Computed values

## Hg3Zn3S2Te4 in P3m1
PBEsol results
cell volume V (Z = 1): 337.0 Å³
volume per atom: 28.08 Å³

## BeNaCl3 in C2/m
r2SCAN0 results
volume of the unit cell (Z = 4): 444.6 Å³

## Ta24Y7PrN48 in Cm
r2SCANh results
unit cell volume: 1816 Å³
number of atoms in the cell: 160

## Ag2InGaTe4 in I-4
PET-MAD-S 1.6+D3(BJ) (machine-learned potential) results
volume of the unit cell (16 atoms): 508.3 Å³
volume per atom: 31.77 Å³

## SnPt2Pd4Si2 in Pm
r2SCAN results
cell volume (Z = 1): 137.6 Å³

## Co2Al2Pb in P-3m1
PBEsol results
unit cell volume (Z = 1): 76.30 Å³
volume per atom: 15.26 Å³

## KNpSn2Cl8 in P-1
r2SCAN+rVV10 results
volume of the unit cell: 366.7 Å³
number of formula units Z: 1

## PtIrLu2 in Fm-3m
PBE results
volume of the unit cell (Z = 4): 313.4 Å³
volume per atom: 19.59 Å³

## InAgRb2Br4 in P2/m
r2SCAN results
unit cell volume (8 atoms): 282.8 Å³

## W3Cu2SiC in Fd-3m
r2SCAN results
volume of the conventional unit cell (112 atoms): 1365 Å³

## MoMn2N in P-6m2
PET-OMat-S (machine-learned potential) results
cell volume (Z = 1): 42.16 Å³

## Ni2CoV2Si4 in P3m1
LDA results
conventional cell volume (9 atoms): 116.4 Å³

## SiBAsO6 in C2
r2SCAN results
unit cell volume (36 atoms): 442.4 Å³

## Sn2Ga2Sr in I4/mmm
r2SCAN results
unit cell volume (Z = 2): 267.0 Å³

## Ni12LaB6 in R-3m
HSE06 results
unit cell volume (hexagonal axes): 574.0 Å³
number of formula units Z: 3

## Sc2Ba3O6 in I4/mmm
r2SCAN+rVV10 results
volume of the conventional unit cell: 364.5 Å³
number of atoms in the cell: 22

## epsilon-NbN in P6_3/mmc
PBE results
unit cell volume: 87.20 Å³
number of formula units Z: 4

## YRbTe2 in R-3m
PBEsol results
unit cell volume (hexagonal axes, Z = 3): 431.1 Å³
volume per atom: 35.92 Å³

## RhIr3La2Ge4 in P-4m2
PBEsol results
cell volume: 183.5 Å³
number of atoms in the cell: 10

## beta-KSiH3 in Pnma
r2SCAN results
volume of the unit cell: 319.8 Å³
number of atoms in the cell: 20

## LaZnSi in I41md
LDA results
volume of the conventional unit cell (12 atoms): 255.4 Å³

## Mg2AgPtSb2 in P-4m2
r2SCAN-L results
cell volume V: 132.4 Å³
number of formula units Z: 1

## CoNb2TiHf3Sb2 in Amm2
HSE06 results
unit cell volume: 341.1 Å³
number of formula units Z: 2

## PdFe2Mn in P4/nmm
r2SCAN results
unit cell volume (Z = 16): 848.6 Å³

## Nb3Br8 in R-3m
r2SCAN+D4 results
volume of the conventional unit cell (hexagonal axes): 1734 Å³
number of formula units Z: 6
volume per atom: 26.28 Å³

## ZrCuSe2 in P-3m1
HSE06 results
conventional cell volume: 76.98 Å³
number of formula units Z: 1
volume per atom: 19.24 Å³

## rock-salt ZrC
r2SCAN results
volume of the conventional unit cell (8 atoms): 104.6 Å³
volume per atom: 13.07 Å³

## Zn3BeS4 in P-43m
HSE06 results
volume of the conventional unit cell: 147.2 Å³
number of formula units Z: 1

## Mg2Al in P-62m
r2SCAN results
unit cell volume (9 atoms): 182.7 Å³
volume per atom: 20.30 Å³

## Tl2Rh5O10 in P21/m
r2SCAN results
volume of the conventional unit cell (34 atoms): 517.1 Å³

## CoRe5Zr3 in R-3
r2SCAN results
unit-cell volume (hexagonal axes): 1819 Å³
number of formula units Z: 12

## Ti3Sn in I4/mmm
r2SCAN+D3(BJ)-ATM results
cell volume (Z = 2): 141.7 Å³